Computed values

DFT-r2SCAN run on Y3Ag2Al7 (R-3m) finished: vibrational entropy at 50 K = 28 J/(mol K), vibrational entropy at 100 K = 106 J/(mol K), vibrational entropy at 200 K = 251 J/(mol K), vibrational entropy at 298 K = 356 J/(mol K), vibrational entropy at 600 K = 556 J/(mol K), vibrational entropy at 1000 K = 707 J/(mol K)
DFT-r2SCAN run on Mg₅Au₂Bi₂ intermetallic (Cmce) finished: E above hull = 68 meV atom⁻¹, crystal binding energy relative to isolated atoms = 2.60 eV atom⁻¹, density of states at the Fermi energy = 0.32 per eV per atom, bare electronic specific heat coefficient γ = 6.84 mJ/(mol K²), volumetric mass density = 7.53 g/cm^3, formation enthalpy with spin-orbit coupling = -0.389 eV atom⁻¹